| Compound | Symmetry | System | Method | Remark | Result |
|---|---|---|---|---|---|
| C2CuN2Se2 | C2/m | at 0.5 GPa | r2SCAN+D3(BJ) | doubtful | DOS near EF (about ±0.2 eV) 0.233 states/eV per atom; maximum site-projected spin moment 0.231 μ_B |
| Sc3Au | Pm-3n | - | HSE06 | - | DOS near EF (about ±0.2 eV) 0.635 states/eV per atom |
| CaCu2In | Fm-3m | - | r2SCAN-L | - | DOS near EF (about ±0.2 eV) 0.461 states/eV per atom; Fermi-surface average of vF 7.446 10⁵ m/s |
| WMo₅N₃ | No. 156 | - | LDA | - | DOS near EF (about ±0.2 eV) 0.558 states/eV per atom |
| RuIrGa₂ | No. 123 | - | LDA | - | DOS near EF (about ±0.2 eV) 0.458 states/eV per atom; Fermi-surface average of vF 5.208 10⁵ m/s |
| NiAs-type ScTe | P63/mmc | +0.75% shear strain between [1-100] and [11-20] | r²SCAN | - | DOS near EF (about ±0.2 eV) 0.777 states/eV per atom; strain energy per atom 0.147 meV per atom; τ 0.233 GPa |
| AuB | No. 139 | on the lattice of PtB | HSE06 | - | DOS near EF (about ±0.2 eV) 0.316 states/eV per atom; Fermi-surface average of vF 8.887 10⁵ m/s |
| LaNi₂P₂ | No. 139 | at 5 GPa | r²SCAN | - | DOS near EF (about ±0.2 eV) 0.353 states/eV per atom; Drude ħω_p (rms average over x, y and z) 4.133 eV; Drude plasma frequency for light polarized in the basal plane 3.936 eV; ħω_p,c 4.503 eV; product of resistivity and electron mean free path, averaged over directions 15.06 10⁻¹⁶ Ω m²; product of resistivity and electron mean free path in the ab plane 16.76 10⁻¹⁶ Ω m² |
| Ca3Cd | Pm-3m | - | HSE06 | - | DOS near EF (about ±0.2 eV) 0.807 states/eV per atom |
| Ag₂CrO₂ | No. 164 | - | r2SCAN+rVV10 | - | DOS near EF (about ±0.2 eV) 0.354 states/eV per atom; spin polarization near EF 84.98 %; maximum site-projected spin moment 2.432 μ_B |
| YMgAl4 | F-43m | - | r²SCAN | - | DOS near EF (about ±0.2 eV) 0.632 states/eV per atom |
| Fe₃Ni₇ | No. 12 | +1.5% biaxial strain in the (001) plane | HSE03 | - | DOS near EF (about ±0.2 eV) 0.219 states/eV per atom; spin polarization near EF 2.53 %; maximum site-projected spin moment 3.490 μ_B |
| MoCo₄Pt | No. 216 | +2% biaxial strain in the (001) plane | PBEsol | - | DOS near EF (about ±0.2 eV) 1.643 states/eV per atom; spin polarization near EF -56.75 %; maximum site-projected spin moment 0.938 μ_B; magnetocrystalline anisotropy energy E_MCA (positive favors an easy axis) -0.038 meV per atom; magnetocrystalline anisotropy energy density (positive for an easy axis) -0.518 MJ/m³; element-resolved orbital moment for the most magnetic element 0.044 μ_B |
| ScZrSnN | No. 186 | on the lattice of ScTiSnN | WC | - | DOS near EF (about ±0.2 eV) 0.370 states/eV per atom |
| InGaNAs | No. 8 | - | r2SCAN+rVV10 | - | DOS near EF (about ±0.2 eV) 0.106 states/eV per atom |
| Ge₃Se₄ | No. 12 | - | LDA | - | DOS near EF (about ±0.2 eV) 0.343 states/eV per atom |
| BaSr₂Mg | No. 123 | on the lattice of BaSr2Zn | r²SCAN | - | DOS near EF (about ±0.2 eV) 1.209 states/eV per atom; Fermi-surface average of vF 2.799 10⁵ m/s; Drude ħω_p (rms average over x, y and z) 2.922 eV; Drude plasma frequency for light polarized in the basal plane 2.905 eV; ħω_p,c 2.956 eV; product of resistivity and electron mean free path, averaged over directions 21.70 10⁻¹⁶ Ω m² |
| MnP-type PdSn(110) surface | - | 8.3 Å film | r²SCAN | - | DOS near EF (about ±0.2 eV) 0.442 states/eV per atom |
| ZrSnSeTe3 | P3m1 | - | r2SCAN+SOC | - | DOS near EF (about ±0.2 eV) 0.510 states/eV per atom |
| dimanganese boride (Mn₂B) | No. 140 | - | mBEEF | - | DOS near EF (about ±0.2 eV) 0.810 states/eV per atom |
| Ge₆SiC | No. 160 | +0.5% uniaxial strain along [0001] | r2SCAN+rVV10 | - | DOS near EF (about ±0.2 eV) 0.059 states/eV per atom; strain energy per atom 0.303 meV per atom; axial stress under uniaxial loading (tensile positive) 0.982 GPa |
| LaCu₂In₃ | No. 191 | - | r²SCAN | - | DOS near EF (about ±0.2 eV) 0.355 states/eV per atom; polycrystalline shear modulus in the Voigt-Reuss-Hill approximation 41.71 GPa; isotropic Young's modulus in the Voigt–Reuss–Hill (VRH) scheme 106.2 GPa; C11 124.8 GPa; C12 53.40 GPa; C13 51.49 GPa |
| MgPtPdSi | F-43m | - | PBEsol | - | DOS near EF (about ±0.2 eV) 0.399 states/eV per atom; Fermi-surface average of vF 7.952 10⁵ m/s; polycrystalline shear modulus in the Voigt-Reuss-Hill approximation 26.04 GPa; isotropic Young's modulus in the Voigt–Reuss–Hill (VRH) scheme 74.20 GPa; C11 180.6 GPa; C12 155.7 GPa |
| ScRuCo₂C | No. 123 | - | TASK | - | DOS near EF (about ±0.2 eV) 0.405 states/eV per atom; spin polarization near EF -14.48 %; maximum site-projected spin moment 0.937 μ_B |